First-principles data

Calculations on Fm-3m TaC(100) on Fm-3m ZrN(100) with r²SCAN+rVV10 yield an interface separation energy of 3.86 J/m², a d_min (film–substrate) of 2.23 Å and a work function of the film minus that of the substrate of 1.53 eV. With r²SCAN+rVV10, we obtain for a film of Ni(111) on SnO2(101) (rutile type) (remark: this method failed a lab check: a work of adhesion's change between two substrates) a work of interfacial separation per unit area of 2.20 J/m², a W_adh (upper limit 2 × metal surface energy) of 2.20 J/m² and a θ_c of 96.2 °. With r²SCAN+rVV10, we obtain for R-3m YOF(0001) on F-43m ZnS(111)A an interface separation energy of 0.70 J/m², a d_min (film–substrate) of 2.16 Å and an interface dipole of -0.34 eV. With r²SCAN+rVV10, we obtain for hexagonal Al5C3N(0001) on orthorhombic P(010) an interface separation energy of 0.502 J/m², a d_min (film–substrate) of 2.68 Å and an interface dipole of -0.186 eV. Calculations on a film of Cr(110) on V-terminated V2AlC(0001) (211 MAX type) with r²SCAN+rVV10 yield a work of interfacial separation per unit area of 5.06 J/m², a W_adh (upper limit 2 × metal surface energy) of 5.06 J/m², a θ_c of 52.0 ° and a vertical distance across the interface of 2.25 Å. With r²SCAN+rVV10, we obtain for P63/mmc MgMoN2(10-10) on R-3m CuRhO2(11-20) an interface separation energy of 2.04 J/m², a d_min (film–substrate) of 1.93 Å and an interface dipole of -1.20 eV. With r²SCAN+rVV10, we obtain for cubic CaF2(111) on rhombohedral GeTe(11-20) an interface separation energy of 0.26 J/m², a d_min (film–substrate) of 2.09 Å and an interface dipole of -0.55 eV. Calculations on cubic RuAl(110) on cubic RbI(110) with r²SCAN+rVV10 (remark: this method failed a lab check: work of separation) yield an interface separation energy of 0.598 J/m². With r²SCAN+rVV10, we obtain for Pm-3m Cu3Au(111) on Pbcn Mo2C(010) an interface separation energy of 3.59 J/m², a d_min (film–substrate) of 1.99 Å and a work function of the film minus that of the substrate of 0.53 eV. With r²SCAN+rVV10, we obtain for α-Al(110) on orthorhombic perovskite YScO3(001) (remark: this method failed a lab check: work of separation) an interface separation energy of 1.82 J/m². With r²SCAN+rVV10, we obtain for TiSi2(021) (Cmcm) on cubic Ir3Ge7(110) an interface separation energy of 2.51 J/m², a d_min (film–substrate) of 2.33 Å and a work function of the film minus that of the substrate of 0.28 eV. With r²SCAN+rVV10, we obtain for I4/mmm La2O2Te(101) on C2/m CuNbO3(110) an interface separation energy of 0.956 J/m², a d_min (film–substrate) of 1.83 Å and an interface dipole of -2.21 eV. Calculations on bilayer ZrTeSe4 with r²SCAN+rVV10 (remark: this method failed a lab check: work of separation) yield a separation work of 0.276 J/m². Calculations on a film of RuAl(110) on K-terminated KMgF3(001) (cubic perovskite type) with r²SCAN+rVV10 (remark: the interface didn't stay intact; this method failed a lab check: a work of adhesion's change between two substrates) yield a work of interfacial separation per unit area of 0.34 J/m², a W_adh (upper limit 2 × metal surface energy) of 0.34 J/m² and a θ_c of 151 °. Calculations on orthorhombic Sr2Sn(001) on trigonal HfSe2(0001) with r²SCAN+rVV10 yield an interface separation energy of 0.87 J/m², a d_min (film–substrate) of 2.95 Å and an interface dipole of -2.41 eV. Calculations on monoclinic AlGa3N4(010) [wurtzite (11-20)] on rhombohedral Ga2O3(01-12) with r²SCAN+rVV10 yield an interface separation energy of 3.24 J/m², a d_min (film–substrate) of 1.82 Å and an interface dipole of -0.38 eV. With r²SCAN+rVV10, we obtain for Pm-3m HfIr3(111) on R-3m KLaTe2(0001) (remark: this method failed a lab check: work of separation) an interface separation energy of 0.404 J/m². With r²SCAN+rVV10, we obtain for Fm-3m Ar(110) on Pnma YFeO3(100) an interface separation energy of 0.17 J/m², a d_min (film–substrate) of 3.23 Å and an interface dipole of -0.44 eV. Calculations on hexagonal Zr(10-11) on hexagonal Hf2S(10-10) with r²SCAN+rVV10 yield an interface separation energy of 3.06 J/m², a d_min (film–substrate) of 2.61 Å and a work function of the film minus that of the substrate of -0.543 eV. Calculations on B2 PrCd(100) on rhombohedral NaLuS2(10-14) with r²SCAN+rVV10 (remark: this method failed a lab check: work of separation) yield an interface separation energy of 1.38 J/m². With r²SCAN+rVV10, we obtain for P4/nmm BiOBr(001) on Pbca ZnSb(100) an interface separation energy of 0.23 J/m² and a d_min (film–substrate) of 3.48 Å. Calculations on Fm-3m CaS(100) on P31c Ge3N4(10-10) with r²SCAN+rVV10 yield an interface separation energy of 1.11 J/m², a d_min (film–substrate) of 2.18 Å and an interface dipole of -0.268 eV. With r²SCAN+rVV10, we obtain for R-3m B6As(10-11) on F-43m DyNiSb(110) an interface separation energy of 2.46 J/m², a d_min (film–substrate) of 2.08 Å and an interface dipole of 1.30 eV. With r²SCAN+rVV10, we obtain for delafossite PtCoO2(0001) on tetragonal Ca4As2O(001) (remark: this method failed a lab check: work of separation) an interface separation energy of 2.75 J/m². With r²SCAN+rVV10, we obtain for rhombohedral BaTiF6(01-12) on sillenite-type Bi12GeO20(110) an interface separation energy of 0.466 J/m², a d_min (film–substrate) of 2.53 Å and an interface dipole of 0.524 eV. With r²SCAN+rVV10, we obtain for Cu3Au(111) on Ta2O5(100) (B-type pentoxide structure) (remark: this method failed a lab check: a work of adhesion's change between two substrates) a work of interfacial separation per unit area of 0.67 J/m², a W_adh (upper limit 2 × metal surface energy) of 0.67 J/m² and a θ_c of 126 °. With r²SCAN+rVV10, we obtain for bilayer LiSbO2 a separation work of 0.274 J/m², an interlayer shear stiffness of 7.18 GPa/nm and a vertical separation Δz from the lower layer's top atom to the upper layer's bottom atom of 3.47 Å. Calculations on P63/mmc V2AlC(0001) on P-6m2 GaSe(0001) with r²SCAN+rVV10 (remark: this method failed a lab check: work of separation) yield an interface separation energy of 1.40 J/m². Calculations on cubic Y2O3(110) on InSe(0001) (P63/mmc) with r²SCAN+rVV10 yield an interface separation energy of 0.371 J/m², a d_min (film–substrate) of 2.84 Å and an interface dipole of -0.352 eV. Calculations on Fm-3m KF(100) on P4/nmm SrTiN2(001) with r²SCAN+rVV10 yield an interface separation energy of 1.01 J/m², a d_min (film–substrate) of 2.53 Å and an interface dipole of -0.98 eV. With r²SCAN+rVV10, we obtain for body-centered cubic K(100) on orthorhombic Bi2GeO5(100) (remark: this method failed a lab check: work of separation) an interface separation energy of 0.956 J/m². With r²SCAN+rVV10, we obtain for a film of RuAl(110) on Mo2B(101) (CuAl2 type) a work of interfacial separation per unit area of 4.61 J/m², a W_adh (upper limit 2 × metal surface energy) of 4.61 J/m², a θ_c of 45 ° and a vertical distance across the interface of 1.88 Å.